Simulation summary

We ran r2SCAN on tetragonal Sc3Ru2Cu (space group P4/mmm) and found that its electric field gradient Vzz at Ru is 2.34 ×10²¹ V/m², its EFG asymmetry parameter η at the Ru site is 0.00, its Ru quadrupolar coupling magnitude is 26.0 MHz, its highest pure quadrupole resonance frequency of ruthenium is 7.79 MHz, its electric field gradient Vzz at Cu is -3.01 ×10²¹ V/m² and its EFG asymmetry parameter η at the Cu site is 0.00.
When orthorhombic Dy6Ni2Sn (space group Immm) is calculated with r2SCAN, the imaginary part of the dielectric constant due to interband transitions at 0.5 eV is 72, the imaginary part of the dielectric constant due to interband transitions at 0.75 eV is 50, the imaginary part of the dielectric constant due to interband transitions at 1 eV is 35, the imaginary part of the dielectric constant due to interband transitions at 1.25 eV is 26, the imaginary part of the dielectric constant due to interband transitions at 1.5 eV is 24 and the imaginary part of the dielectric constant due to interband transitions at 2 eV is 17.
When SeOF2 (space group P1) is calculated with HSE06+D3(BJ), the calculated energy band gap is 5.79 eV.
We ran r2SCAN on C15b LaMgNi4 and found that its nearest-neighbour spacing d(Ni–Ni) is 2.46 Å, its shortest Mg–Ni bond length is 2.93 Å and its shortest La–Ni bond length is 2.94 Å.